DFT results

| Crystal | Space group | Theory | Total spin moment [μB per formula unit] |
|---|---|---|---|
| CoMnB$_2$ | Amm2, #38 | PBE | 1.77 |
| BaCaPd2O5 | P-1 | r2SCAN | 0.00 |
| Sr$_2$PdIn$_3$ | P3m1, #156 | r2SCAN | 0.00 |
| Rb4ThO4 | P-421c | r2SCAN | 0.00 |